Calculated properties

We ran r²SCAN on cubic BaAl2 (Fd-3m) and found that its volume of the unit cell (Z = 8) is 616.5 Å³. We ran r²SCAN on orthorhombic PdNiSi2 (Pmn2_1) and found that its volume of the conventional unit cell (8 atoms) is 107.3 Å³. When tetragonal Na2Li2NbO4 (I4/mmm) is calculated with r²SCAN, the cell volume is 184.9 Å³ and the number of formula units Z is 2. When tetragonal ordered In0.5Al0.5Se (I4/mcm) is calculated with r²SCAN, the unit-cell volume is 411.7 Å³ and the number of atoms in the cell is 16. When Nd4Mg3Co2 (P2/m) is calculated with r²SCAN, the volume of the conventional unit cell (9 atoms) is 234.1 Å³. We ran HSE03+SOC on tetragonal BaIn6Pb2 (P4/mmm) and found that its unit cell volume (Z = 1) is 277.4 Å³. When tetragonal ThZnAsN (P4/nmm) is calculated with r2SCAN+D4, the unit cell volume (Z = 2) is 149.4 Å³. We ran PET-OMAD-S (machine-learned potential) on cubic Ag3VTe4 (P-43m) and found that its unit cell volume (Z = 1) is 255.5 Å³. When triclinic (C2H6)(CH4)(HCl)2(PBrF2) (P-1) is calculated with r2SCAN+rVV10, the cell volume V is 555.2 Å³ and the number of atoms in the cell is 42. We ran rev-vdW-DF2 on antifluorite Na2S (Fm-3m) and found that its conventional cell volume (Z = 4) is 277.8 Å³. We ran HSE06 on orthorhombic IrGa2 (Immm) and found that its unit cell volume is 85.65 Å³ and its number of formula units Z is 2. We ran LDA on orthorhombic CoNi2Si6 (Immm) and found that its volume of the unit cell is 225.2 Å³ and its number of atoms in the cell is 18. We ran rVV10 on monoclinic SnF2 (C2/m) and found that its unit cell volume is 289.7 Å³ and its number of atoms in the cell is 18. When 2H-AgInO2 is calculated with PET-OMAD-S (machine-learned potential), the unit cell volume is 117.4 Å³ and the number of atoms in the cell is 8. We ran PBEsol on cubic KCrH3 (Pm-3m) and found that its unit cell volume is 56.86 Å³, its number of formula units Z is 1 and its volume per atom is 11.37 Å³. When HgHf2Ti (P4/mmm) is calculated with mBEEF, the conventional cell volume (Z = 1) is 78.87 Å³ and the volume per atom is 19.72 Å³. When zinc-blende GaSb (F-43m) is calculated with r²SCAN, the conventional cell volume (8 atoms) is 230.3 Å³ and the volume per atom is 28.79 Å³. When tetragonal CuScO2 (P4/mmm) is calculated with PBE+D3(BJ), the unit-cell volume (Z = 1) is 41.67 Å³. We ran r²SCAN on monoclinic Sr3VSb3 (C2/m) and found that its cell volume (28 atoms) is 996.8 Å³. When rhombohedral Ba2PdSn (R3m) is calculated with r2SCAN+rVV10, the cell volume (hexagonal axes, 12 atoms) is 508.8 Å³ and the volume per atom is 42.40 Å³. We ran r²SCAN on monoclinic GaAlF4 (Cc) and found that its unit cell volume is 315.8 Å³ and its number of formula units Z is 4. When NaGaAs (C2/m) is calculated with M06-SX, the unit-cell volume (Z = 4) is 275.9 Å³. When orthorhombic OF2 (Pnma) is calculated with vdW-DF-cx, the volume of the unit cell (Z = 4) is 183.7 Å³. When hexagonal Sr6RhSb2 (P-62m) is calculated with PET-OMAD-S (machine-learned potential), the unit cell volume is 301.0 Å³, the number of formula units Z is 1 and the volume per atom is 33.44 Å³. When silver subfluoride (Ag2F) (P-3m1) is calculated with SevenNet-l3i5 (machine-learned potential), the unit-cell volume is 46.93 Å³, the number of formula units Z is 1 and the volume per atom is 15.64 Å³. We ran r2SCAN+rVV10 on Au3Tl3P2 (R-3m) and found that its cell volume (hexagonal axes, Z = 3) is 590.9 Å³. When Co2P2O7 (P21/c) is calculated with r2SCAN+U, the cell volume V (Z = 2) is 236.9 Å³. When tetragonal FeRh4ZnPb2 (P4/mmm) is calculated with rVV10, the volume of the unit cell is 132.7 Å³ and the number of formula units Z is 1. When cubic MgCaAuAg (F-43m) is calculated with HSE06, the unit cell volume is 346.0 Å³ and the number of formula units Z is 4. We ran PET-MAD-S 1.6 (machine-learned potential) on chalcopyrite CuBSe2 (I-42d) and found that its volume of the conventional unit cell is 270.7 Å³ and its number of formula units Z is 4. When rhombohedral Ta2Nb3As5 (R-3m) is calculated with PET-OMAD-S (machine-learned potential), the unit cell volume (hexagonal axes) is 537.8 Å³ and the number of formula units Z is 3. When orthorhombic LaPd5Si3 (Cmcm) is calculated with r²SCAN, the cell volume is 617.0 Å³ and the number of atoms in the cell is 36.